DFT results

At the r2SCAN+rVV10 level, GaAl2Te3 in C2/m shows a closest Ga–Ga contact distance of 2.43 Å, a closest Al–Al contact distance of 2.54 Å and a dNN(Al–Te) of 2.66 Å.